DFT results

Calculations on La2YNi9 (space group R-3m) (under +3.38% shear between [0001] and [1-100]) with DFT-HSE06 yield a density of states within about 0.4 eV of the Fermi level of 0.499 states/eV per atom.
Calculations on the NdCd6 (310) surface (space group I4/mmm) with DFT-r2SCAN yield a surface energy of 0.72 J/m².
With SevenNet-0+D3(BJ) (machine-learned potential), we obtain for Rb2NaTlI4 (space group P2/m) an energy of formation of -1.49 eV per atom.
Calculations on C(O) in SrWO4 (strontium tungstate) (space group P4/nbm) with r²SCAN with HSE06 band edges yield a zero phonon line (electron capture at charge +1) of 2.77 eV, a relaxation energy (electron capture at charge +1) of 1.01 eV, a mean phonon energy (electron capture at charge +1) of 76 meV, a lower bound on the Huang Rhys factor (electron capture at charge +1) of 13.3, a classical barrier to nonradiative capture (electron capture at charge +1) of 0.76 eV and an emission peak if radiative (electron capture at charge +1) of 1.75 eV.
With HSE12s+SOC, we obtain for cubic BaMoO3 (uniaxially strained by -2% along [111]) (remark: without LO-TO splitting) a top optical phonon of 565 cm⁻¹.
With r²SCAN+rVV10, we obtain for TlCuSnCl6 (space group P-31c) a nearest neighbours (Sn–Cl) of 2.46 Å, a nearest neighbours (Cu–Cl) of 2.51 Å and a nearest neighbours (Tl–Cl) of 3.14 Å.
Calculations on Vac(Mg)^× in Mg3IrO6 (space group R-3) (at the Mg-rich extreme) with DFT-r2SCAN yield a defect formation energy of 7.85 eV.
With DFT-r2SCAN, we obtain for Zn3V2O8 (space group Cmce) a shear modulus of 52 GPa and a Young's modulus of 138 GPa.